formula & symmetry & functional & result & expt. \\
\hline
WRu$_3$ & P$\bar{6}$m2 & DFT-r2SCAN & heat capacity at constant pressure (T = 300 K) 98.4 J/(mol K); mass-specific heat capacity at 300 K 0.202 J g⁻¹ K⁻¹; electronic heat capacity 2.4 J/(mol K) & - \\
η-manganese(II) nitride (Mn3N2) & - & DFT-r2SCAN & heat capacity at constant pressure (T = 300 K) 104.0 J/(mol K); mass-specific heat capacity at 300 K 0.540 J g⁻¹ K⁻¹; electronic heat capacity 1.0 J/(mol K) & heat capacity = 28.87 cal/(mol K) (η, 298 K, calorimetry) \\
L12 FePt$_3$ & - & DFT-r2SCAN & heat capacity at constant pressure (T = 300 K) 100.4 J/(mol K); mass-specific heat capacity at 300 K 0.156 J g⁻¹ K⁻¹; electronic heat capacity 2.0 J/(mol K) & - \\
SmAg2In & Fm-3m & DFT-r2SCAN & heat capacity at constant pressure (T = 300 K) 102.4 J/(mol K); mass-specific heat capacity at 300 K 0.213 J g⁻¹ K⁻¹; electronic heat capacity 0.8 J/(mol K) & - \\
Zr$_5$Ge$_3$ & P6$_3$/mcm & DFT-r2SCAN & heat capacity at constant pressure (T = 300 K) 192.8 J/(mol K); mass-specific heat capacity at 300 K 0.286 J g⁻¹ K⁻¹; electronic heat capacity 2.4 J/(mol K) & - \\
ZrTiN2 & R-3m & DFT-r2SCAN & heat capacity at constant pressure (T = 300 K) 79.6 J/(mol K); mass-specific heat capacity at 300 K 0.477 J g⁻¹ K⁻¹; electronic heat capacity 1.2 J/(mol K) & - \\
diiron silicide (Fe$_2$Si) & P$\bar{3}$m1 & DFT-r2SCAN & heat capacity at constant pressure (T = 300 K) 66.6 J/(mol K); mass-specific heat capacity at 300 K 0.476 J g⁻¹ K⁻¹; electronic heat capacity 0.6 J/(mol K) & - \\
Ta3SiC & Cmcm & DFT-r2SCAN & heat capacity at constant pressure (T = 300 K) 106.0 J/(mol K); mass-specific heat capacity at 300 K 0.182 J g⁻¹ K⁻¹; electronic heat capacity 1.5 J/(mol K) & - \\
ScFe$_6$Ga$_6$ & Immm & DFT-r2SCAN & heat capacity at constant pressure (T = 300 K) 311 J/(mol K); mass-specific heat capacity at 300 K 0.389 J g⁻¹ K⁻¹; electronic heat capacity 4 J/(mol K) & - \\
CrB-type vanadium monoboride (VB) & - & DFT-r2SCAN & heat capacity at constant pressure (T = 300 K) 33.6 J/(mol K); mass-specific heat capacity at 300 K 0.544 J g⁻¹ K⁻¹; electronic heat capacity 0.4 J/(mol K) & heat capacity = 36.02 J/(mol K) (298 K) \\
L12 NbRu$_3$ & Pm$\bar{3}$m & DFT-r2SCAN & heat capacity at constant pressure (T = 300 K) 100.0 J/(mol K); mass-specific heat capacity at 300 K 0.253 J g⁻¹ K⁻¹; electronic heat capacity 3.2 J/(mol K) & - \\
HoPtSn & P-62m & DFT-r2SCAN & heat capacity at constant pressure (T = 300 K) 75.0 J/(mol K); mass-specific heat capacity at 300 K 0.157 J g⁻¹ K⁻¹; electronic heat capacity 0.6 J/(mol K) & - \\
RhIn$_3$ & P4$_2$/mnm & DFT-r2SCAN & heat capacity at constant pressure (T = 300 K) 98.4 J/(mol K); mass-specific heat capacity at 300 K 0.220 J g⁻¹ K⁻¹; electronic heat capacity 0.8 J/(mol K) & - \\
stannite-type Cu$_2$HgSnSe$_4$ & - & DFT-r2SCAN & heat capacity at constant pressure (T = 300 K) 194.4 J/(mol K); mass-specific heat capacity at 300 K 0.255 J g⁻¹ K⁻¹ & - \\
Zr$_5$Sb$_4$ & P6$_3$/mcm & DFT-r2SCAN & heat capacity at constant pressure (T = 300 K) 223.2 J/(mol K); mass-specific heat capacity at 300 K 0.237 J g⁻¹ K⁻¹; electronic heat capacity 3.6 J/(mol K) & - \\
Zr$_2$Co$_2$In & P4/mbm & DFT-r2SCAN & heat capacity at constant pressure (T = 300 K) 122.5 J/(mol K); mass-specific heat capacity at 300 K 0.295 J g⁻¹ K⁻¹; electronic heat capacity 2.5 J/(mol K) & - \\
titanium arsenide (TiAs) & P6$_3$/mmc & DFT-r2SCAN & heat capacity at constant pressure (T = 300 K) 47.2 J/(mol K); mass-specific heat capacity at 300 K 0.384 J g⁻¹ K⁻¹; electronic heat capacity 0.6 J/(mol K) & - \\
CrNb$_4$S$_8$ & P6$_3$/mmc & DFT-r2SCAN & heat capacity at constant pressure (T = 300 K) 285 J/(mol K); mass-specific heat capacity at 300 K 0.419 J g⁻¹ K⁻¹; electronic heat capacity 3 J/(mol K) & - \\
Cu$_3$SbSe$_4$ & I$\bar{4}$2m & DFT-r2SCAN & heat capacity at constant pressure (T = 300 K) 196.0 J/(mol K); mass-specific heat capacity at 300 K 0.311 J g⁻¹ K⁻¹; electronic heat capacity 1.6 J/(mol K) & heat capacity = 201 J/(mol K) (298 K) \\
MnFe15 & Pm-3m & DFT-r2SCAN & heat capacity at constant pressure (T = 300 K) 379 J/(mol K); mass-specific heat capacity at 300 K 0.424 J g⁻¹ K⁻¹; electronic heat capacity 6 J/(mol K) & - \\
Ni$_3$Pt & I4/mmm & DFT-r2SCAN & heat capacity at constant pressure (T = 300 K) 98.8 J/(mol K); mass-specific heat capacity at 300 K 0.266 J g⁻¹ K⁻¹; electronic heat capacity 3.2 J/(mol K) & - \\
plutonium hexaboride (PuB$_6$) & Pm$\bar{3}$m & DFT-r2SCAN & heat capacity at constant pressure (T = 300 K) 96.6 J/(mol K); mass-specific heat capacity at 300 K 0.313 J g⁻¹ K⁻¹; electronic heat capacity 1.4 J/(mol K) & - \\
vanadium aluminum carbide MAX phase (V2AlC) & - & DFT-r2SCAN & heat capacity at constant pressure (T = 300 K) 78.0 J/(mol K); mass-specific heat capacity at 300 K 0.554 J g⁻¹ K⁻¹; electronic heat capacity 1.6 J/(mol K) & - \\
ordered Sn$_{0.75}$Ge$_{0.25}$ & P$\bar{4}$m2 & DFT-r2SCAN & heat capacity at constant pressure (T = 300 K) 24.1 J/(mol K); mass-specific heat capacity at 300 K 0.225 J g⁻¹ K⁻¹ & - \\
TiS & P-6m2 & DFT-r2SCAN & heat capacity at constant pressure (T = 300 K) 43.2 J/(mol K); mass-specific heat capacity at 300 K 0.542 J g⁻¹ K⁻¹; electronic heat capacity 0.2 J/(mol K) & TiS (P63/mmc): heat capacity = 48.1 J/(mol K) (298.15 K) \\
skutterudite BaRu$_4$Sb$_{12}$ & - & DFT-r2SCAN & heat capacity at constant pressure (T = 300 K) 420 J/(mol K); mass-specific heat capacity at 300 K 0.209 J g⁻¹ K⁻¹; electronic heat capacity 7 J/(mol K) & - \\
Hf3Ni2Si3 & Cmcm & DFT-r2SCAN & heat capacity at constant pressure (T = 300 K) 183.2 J/(mol K); mass-specific heat capacity at 300 K 0.249 J g⁻¹ K⁻¹; electronic heat capacity 2.4 J/(mol K) & - \\
Sc$_4$Co$_7$Ge$_6$ & Im$\bar{3}$m & DFT-r2SCAN & heat capacity at constant pressure (T = 300 K) 401 J/(mol K); mass-specific heat capacity at 300 K 0.390 J g⁻¹ K⁻¹; electronic heat capacity 3 J/(mol K) & - \\
A15 Zr3Au & Pm-3n & DFT-r2SCAN & heat capacity at constant pressure (T = 300 K) 100.0 J/(mol K); mass-specific heat capacity at 300 K 0.213 J g⁻¹ K⁻¹; electronic heat capacity 2.4 J/(mol K) & - \\
MnIr$_3$ & Pm$\bar{3}$m & DFT-r2SCAN & heat capacity at constant pressure (T = 300 K) 99.6 J/(mol K); mass-specific heat capacity at 300 K 0.158 J g⁻¹ K⁻¹; electronic heat capacity 2.8 J/(mol K) & - \\
hexagonal Pd$_2$Ge & P$\bar{6}$2m & DFT-r2SCAN & heat capacity at constant pressure (T = 300 K) 74.7 J/(mol K); mass-specific heat capacity at 300 K 0.261 J g⁻¹ K⁻¹; electronic heat capacity 0.6 J/(mol K) & - \\